RhRuTa2 (space group Fm-3m, #225)
functional: SCAN
cell volume: 248.9 Å³
number of formula units Z: 4

BaC3Mg2Y2 (space group Pm, #6)
functional: r2SCAN
cell volume: 735.7 Å³
number of formula units Z: 4

BaKSb (space group P6_3/mmc, #194)
functional: HSE06
cell volume (Z = 2): 234.4 Å³

In2O6SnZn (space group R3, #146)
functional: r2SCAN
cell volume (hexagonal axes, Z = 3): 361.5 Å³

Zn2SbBr (space group R-3m)
functional: PBE
cell volume (hexagonal axes, Z = 3): 292.0 Å³

Mn2O16Ta4Zn3 (space group P1, #1)
functional: r2SCAN+U
cell volume: 288.0 Å³
number of atoms in the cell: 25

BiFeO3 (space group R3c, #161)
functional: MACE-MPA-0 (machine-learned potential)
remark: not the ground state
cell volume (hexagonal axes): 394.1 Å³
number of atoms in the cell: 30

Ca2HfP3SbZr (space group Pm, #6)
functional: PBEsol
cell volume: 175.2 Å³
number of atoms in the cell: 8

wurtzite InN
functional: r2SCAN
cell volume: 62.36 Å³
number of atoms in the cell: 4

SnZr2WS8 (space group P3m1)
functional: rev-vdW-DF2
cell volume: 254.9 Å³
number of atoms in the cell: 12
volume per atom: 21.25 Å³

Cu2Ir (space group Cmcm)
functional: PBEsol
cell volume (12 atoms): 149.2 Å³

wurtzite InSb (space group P63mc)
functional: PBE
cell volume: 144.9 Å³
number of formula units Z: 2
volume per atom: 36.23 Å³

Br6Cu2Mo (space group C2/m, #12)
functional: r2SCAN+U+rVV10
cell volume: 470.5 Å³
number of formula units Z: 2

PbSSeZn (space group Pmm2, #25)
functional: PBE
cell volume: 106.5 Å³
number of formula units Z: 1

BCo2 (space group Pnma, #62)
functional: r2SCAN
cell volume (12 atoms): 104.2 Å³

Cl6PbSr (space group R-3, #148)
functional: PBEsol
cell volume (hexagonal axes, 24 atoms): 760.7 Å³

AlFeMn2Nb2 (space group Cmcm, #63)
functional: r2SCAN
cell volume (24 atoms): 336.7 Å³
volume per atom: 14.03 Å³

Al6Ca2Mg2Pd6Pt3 (space group R-3m, #166)
functional: PBE
cell volume (hexagonal axes): 985.0 Å³
number of formula units Z: 3

AsNZr2 (space group R-3m, #166)
functional: r2SCAN
cell volume (hexagonal axes, 12 atoms): 190.9 Å³

CsCl-type PtSc
functional: PBEsol
cell volume: 34.60 Å³
number of atoms in the cell: 2

Ga3Mn2 (space group P4/m, #83)
functional: r2SCAN
cell volume: 144.2 Å³
number of formula units Z: 2
volume per atom: 14.42 Å³

Bi3SbTe6 (space group R3m)
functional: r2SCAN+rVV10
cell volume (hexagonal axes): 1040 Å³
number of atoms in the cell: 30

Ga3Ge4Pt4Ti (space group P-43m, #215)
functional: r2SCAN+SOC
cell volume: 211.6 Å³
number of atoms in the cell: 12

δ-H2Y
functional: PBEsol
cell volume: 136.6 Å³
number of atoms in the cell: 12